Calculated properties

We ran r²SCAN+rVV10 on U$_{3}$HgCs$_{2}$S$_{8}$ (Cm) and found that its Hg 5d PDOS at E$_{F}$ (states/eV/Hg atom) is 0.00, its U 6d PDOS at E$_{F}$ (states/eV/U atom) is 0.036, its U 5f PDOS at E$_{F}$ (states/eV/U atom) is 0.57 and its S 3p PDOS at E$_{F}$ (states/eV/S atom) is 0.016.
We ran r2SCAN meta-GGA on Sc5InGe2 (I4/mcm) and found that its unscreened plasma frequency is 1.53 eV, its v$_{F}$,rms is 2.04 ×10⁵ m/s, its ρλ is 49.1 ×10⁻¹⁶ Ω m², its lowest free-carrier plasma energy is 1.45 eV, its maximum plasma energy ħω_p is 1.57 eV and its resistivity × MFP along the best axis is 48.6 ×10⁻¹⁶ Ω m².
We ran r2SCAN meta-GGA on Li2TeS3 (P21/c) and found that its m$_{e}$*[100] is 0.11 mₑ, its m$_{e}$*[010] is 2.6 mₑ and its electron effective mass along [001] is 2.8 mₑ.
We ran r2SCAN meta-GGA on SnRhY$_{2}$ (P2$_{1}$/m) and found that its reflectivity for light of wavelength 450 nm is 43 %, its reflectivity for light of wavelength 550 nm is 49 %, its reflectivity for light of wavelength 633 nm is 54 % and its reflectivity for light of wavelength 650 nm is 55 %.
We ran r²SCAN+U on Co3(P2O7)2 (P-1) and found that its elastic tensor component C$_{45}$ is -0.1 GPa, its elastic tensor component C$_{46}$ is 5.5 GPa and its elastic tensor component C$_{56}$ is -8.0 GPa.
When Ga$_{4}$Ni$_{2}$Y (I4/mmm) is calculated with GGA-PBEsol, the electronic DOS in a window of about ±0.2 eV centered on the Fermi energy is 0.529 states/eV per atom, the G$_{H}$ is 36.74 GPa, the isotropic Young's modulus in the Voigt–Reuss–Hill (VRH) scheme is 99.63 GPa, the elastic stiffness c11 is 178.2 GPa, the elastic stiffness c12 is 106.4 GPa and the elastic stiffness c13 is 67.87 GPa.
We ran GGA-PBEsol on SnZnMn$_{6}$ (P$\bar{6}$m2) (remark: not the ground state) and found that its volume per atom is 12.2 A^3/atom.
We ran r2SCAN meta-GGA on CuScGe$_{2}$ (Cmcm) and found that its Sc 3d PDOS at E$_{F}$ (states/eV/Sc atom) is 0.59, its Cu 3d PDOS at E$_{F}$ (states/eV/Cu atom) is 0.069, its Ge 4s PDOS at E$_{F}$ (states/eV/Ge atom) is 0.061 and its Ge 4p PDOS at E$_{F}$ (states/eV/Ge atom) is 0.18.
When Rh$_{2}$RuY$_{4}$ (I4/mmm) is calculated with r2SCAN meta-GGA, the ρλ along the worst axis is 15.8 ×10⁻¹⁶ Ω m².
When MnAgIO$_{6}$ (P312) is calculated with r2SCAN meta-GGA, the volume per atom is 12.6 A^3/atom.
We ran r²SCAN+rVV10 with HSE06 band edges on F on S's site in WMoS4 (Cmm2) (site 4e at 0 0.12 0.33, in the growth that favours it most) and found that its defect formation energy of the +1 charge state for E$_{F}$ at the valence band edge is 0.71 eV, its defect formation energy of the 0 charge state for E$_{F}$ at the valence band edge is 1.42 eV and its defect formation energy of the -1 charge state for E$_{F}$ at the valence band edge is 2.77 eV.
We ran r2SCAN meta-GGA on Ga$_{4}$Ir$_{3}$RuY$_{2}$ (P$\bar{4}$m2) and found that its ρλ along the worst axis is 28.5 ×10⁻¹⁶ Ω m².
We ran r2SCAN meta-GGA on MgGa2Sn (P4/mmm) and found that its lightness in the CIE L*a*b* color space is 94, its color coordinate a* is 1, its CIELAB b* (+ yellow, − blue) is 1 and its chroma C* is 2.
We ran r²SCAN+rVV10 on amorphous Hf<sub>0.49</sub>La<sub>0.21</sub>Zr<sub>0.17</sub>Al<sub>0.13</sub>O<sub>1.67</sub>N<sub>0.11</sub> (remark: a learned potential made the glass) and found that its density is 7.305 g/cc, its elastic modulus is 120.005 GPa, its cation coordination number (mean) is 6.126, its average bond distance is 2.180 angstrom and its formation energy per atom is -3.540 eV atom⁻¹.
When MnB (Cmcm) is calculated with PBEsol+DMFT, the maximum PM-phase persistent d-shell moment is 1.087 Bohr magnetons and the largest instantaneous d-electron local moment is 2.155 Bohr magnetons.
We ran r2SCAN meta-GGA on WTa$_{3}$B$_{4}$ (Pm) and found that its volume per atom is 11.0 A^3/atom.